Simulation summary

Compound & Symmetry & Functional & Result \\
\hline
Al1 Co1 & P213, no. 198 & PET-OMat-S (machine-learned potential) & unit cell volume 96.98 Å³; number of atoms in the cell 8; volume per atom 12.12 Å³ \\
Ag2 Ge1 Hg1 S2 Se2 & C2, no. 5 & r²SCAN+rVV10 & unit cell volume 384.2 Å³; number of atoms in the cell 16 \\
Ga3 Sc1 Se4 Te2 & C2, no. 5 & DFT-PBEsol & unit cell volume 494.6 Å³; number of atoms in the cell 20 \\
Al3 Ru1 Zr2 & R-3m, no. 166 & LAK & unit cell volume (hexagonal axes, 18 atoms) 315.3 Å³ \\